DFT results

| Formula | Symmetry | Case | Theory | Strain-induced change in total energy [meV per atom] | Uniaxial normal stress (compression negative) [GPa] |
|---|---|---|---|---|---|
| monoclinic TaAs₂ | C2/m | under uniaxial strain of +1.5% in the [010] direction | PET-OMAD-S (machine-learned potential) | 1.666 | 2.112 |
| orthorhombic CsCuSe | Cmcm | under uniaxial strain of -2.4% in the [100] direction | optPBE-vdW | 1.081 | -0.366 |